Calculated properties

Crystal; Space group; Case; Functional; Mean lattice thermal conductivity in r2SCAN at 300 K [W/(m K)]; Lattice thermal conductivity in its worst direction at 300 K by the Boltzmann equation in r2SCAN [W/(m K)]; Ratio of the best direction's lattice thermal conductivity to the worst's at 300 K by the Boltzmann equation in r2SCAN; Mean width of the phonons, as a share of their frequency, at 300 K by the Boltzmann equation in r2SCAN [%]; Share of the lattice thermal conductivity that is tunnelling between modes at 300 K by the Boltzmann equation in r2SCAN [%]
MgTeO4; P2_1/c, monoclinic; temperature: 300; Boltzmann equation in r²SCAN; 18.7; 13.25; 1.91; 0.94; 1.36
La2ScAlO6; P2_1/c, monoclinic; temperature: 300; Boltzmann equation in r²SCAN; 4.7; 4.02; 1.32; 2.41; 12.65